[HSE06 + SOC] ilmenite-type TlSbO3, p-type transport: peak thermoelectric power factor per relaxation time at room temperature = 3.9 ×10¹⁰ W/(m K² s), peak thermoelectric power factor per relaxation time at 600 K = 15 ×10¹⁰ W/(m K² s), peak thermoelectric power factor per relaxation time at 900 K = 28 ×10¹⁰ W/(m K² s)
[Boltzmann equation in r2SCAN] Cd3InAlO6 (R3m, no. 160): relative coherence contribution to the lattice thermal conductivity at room temperature (BTE, r2SCAN) = 3.00 %, highest-to-lowest directional ratio of lattice thermal conductivity κl at room temperature obtained by solving the BTE with r2SCAN force constants = 3.70, smallest principal value of the lattice thermal conductivity tensor at room temperature from the Boltzmann transport equation with r²SCAN = 2.39 W/(m K), average relative linewidth ⟨Γ/ω⟩ at room temperature from the r2SCAN phonon Boltzmann equation = 2.20 %, mean κ_lat at room temperature obtained by solving the phonon Boltzmann equation with r2SCAN force constants = 6.69 W/(m K), mean phonon thermal conductivity κph at room temperature and 20 nm grain size calculated with the r2SCAN functional = 3.23 W/(m K)
[DFT-r2SCAN] Mg2NiRh5B2 (P4/mbm, no. 127), (110) face: E_surf = 2.04 J/m2
[DFT-r2SCAN] Au7Bi2 (R-3m, no. 166): density of electronic states at εF = 0.18 per eV per atom